CrSiO3 in Pnma
functional: r2SCAN+U
largest altermagnetic splitting: 0.05 eV
mean altermagnetic splitting: 0.007 eV
lead of the best altermagnetic order over the best other: 2.1 meV per magnetic atom

Ba2Sr2Cu3FeO8 in P-4m2
functional: DFT (r2SCAN)
largest altermagnetic splitting: 0.27 eV
mean altermagnetic splitting: 0.044 eV

manganese(II) chloride (MnCl2) in I-42d
functional: r2SCAN+U
largest altermagnetic splitting: 0.10 eV
lead of the best altermagnetic order over the best other: 21.6 meV per magnetic atom

Tl2FeVS4 in P4222
functional: DFT (r2SCAN)
largest altermagnetic splitting: 0.49 eV
mean altermagnetic splitting: 0.091 eV
lead of the best altermagnetic order over the best other: 1.1 meV per magnetic atom